Computed values

| Compound | Space group | Theory | Result |
|---|---|---|---|
| hexagonal Fe<sub>4</sub>LaSi<sub>2</sub> | P6<sub>3</sub>/mmc, hexagonal | PET-OMat, harmonic, at constant volume, on a structure that the potential relaxed and DFT didn't | lattice specific heat C<sub>v</sub> at 298 K (harmonic phonons, ML potential) 157.5 J/(mol K) |
| rhombohedral Zn<sub>3</sub>RuLa<sub>2</sub> | R-3m, rhombohedral | r2SCAN meta-GGA | E_above_hull 95 meV/atom; cohesion energy 3.39 eV per atom; total density of states (TDOS) at E<sub>F</sub> 0.78 per eV per atom; band value of the electronic specific heat coefficient 11.10 mJ/(mol K²); density 8.04 g/cm^3 |